DFT (r2SCAN) predicts that Co2Ni [Cmcm] has a reflectance (450 nm) of 69 %, a reflectance (550 nm) of 70 %, a reflectance (633 nm) of 69 % and a reflectance (650 nm) of 69 %.
hybrid DFT (HSE06) gives CH2CoO3 [R-3] a computed band gap of 4.39 eV.
hybrid DFT (HSE06) predicts that B_Sn in cubic dimagnesium stannide has a transition level above valence band (0/-1) of 0.01 eV and a transition level below conduction band (0/-1) of 0.18 eV.
r²SCAN+rVV10 predicts that the AuIn2(111)–1L WS2 interface has a unrelaxed work of separation of 0.409 J/m², a spacing of 2.856 Å, a work function of the contact of 4.210 eV and a change of vacuum level on adding the sheet of 0.193 eV.
r²SCAN shifted to the HSE06 gap predicts that Cd2SnGeP4 [I-4] has a refractive index at 589 nm (across c) of 3.76 and a refractive index at 589 nm (along c) of 3.80.
DFT (r2SCAN) predicts that ordered BaMg2In1.5Ga0.5 [P-4m2] has an electrons per atom (filled shells, Ba 5p) of 6.0, a band centre from the Fermi level (filled shells, Ba 5p) of -13.71 eV, an electrons per atom (filled shells, In 5s) of 1.6, a band centre from the Fermi level (filled shells, In 5s) of -5.29 eV, an electrons per atom (filled shells, In 5p) of 3.3 and a band centre from the Fermi level (filled shells, In 5p) of -1.40 eV.
HSE06 + spin-orbit coupling gives electron transport in beryllium sulphide (BeS) [P6_3mc] a Seebeck coefficient at 300 K (doping 1e+18 per cm³) of -497 μV/K, a Seebeck coefficient at 300 K (doping 1e+19 per cm³) of -302 μV/K, a Seebeck coefficient at 300 K (doping 1e+20 per cm³) of -124 μV/K and a Seebeck coefficient at 300 K (doping 1e+21 per cm³) of -22 μV/K.
DFT (r2SCAN) gives Ce4TiO4S4 [C2/m] a magnetic moment of 0.00 μB/atom.
DFT (r2SCAN) gives MgTi4Pt5 [P4/mmm] a mean Bader basin volume (Mg) of 5.2 Å³, a mean Bader basin volume (Ti) of 9.7 Å³ and a mean Bader basin volume (Pt) of 22.0 Å³.
DD-RSH-CAM gives O vacancy in Li4TaNb3O12 [R3] (site 9b at 0.01 0.38 0.47) (remark: further charges may be stable) an emission width at 300 K (hole capture at charge +1) of 0.76 eV.
DFT (r2SCAN) gives Sr2CuZn3Sn4 [P-4m2] a states at the Fermi level per eV per atom of its element (Sr 4d) of 0.27, a states at the Fermi level per eV per atom of its element (Cu 3d) of 0.13, a states at the Fermi level per eV per atom of its element (Zn 3d) of 0.011, a states at the Fermi level per eV per atom of its element (Sn 5s) of 0.044 and a states at the Fermi level per eV per atom of its element (Sn 5p) of 0.42.
DFT (r2SCAN) predicts that CaAuGe [Pnma] has an elastic constant (C11) of 101 GPa, an elastic constant (C12) of 35.0 GPa, an elastic constant (C13) of 44.1 GPa, an elastic constant (C22) of 163 GPa, an elastic constant (C23) of 64.9 GPa and an elastic constant (C33) of 144 GPa.
r²SCAN+rVV10 with HSE06 band edges predicts that a ZnSe(110) [F-43m]/SrCN2(01-12) [R-3m] junction has a valence offset (film less substrate) of 1.53 eV and a conduction offset (film less substrate) of -0.540 eV.
DFT (r2SCAN) predicts that ruthenium-99 Mössbauer spectra of PdRuO4 [P2_1/c] has an isomer shift against Ru metal (Ru) of -0.15 mm/s, a quadrupole coupling (Ru) of 0.94 mm/s, a field gradient Vzz (Ru) of 12.2 ×10²¹ V/m² and a field gradient's asymmetry (Ru) of 0.78.
DFT (r2SCAN) gives Fe3Ga [Immm] a shear modulus of 60.1 GPa, a Young's modulus of 160 GPa, a Poisson ratio of 0.33, a density of 8.05 g/cm³, a hydrostatic bulk modulus of 158 GPa and a universal anisotropy index of 7.4.
DFT (r2SCAN) predicts that Mn5Rh6Sb [Immm] has a magnetisation of 1.51 T and a spin polarisation at Fermi level of 45 %.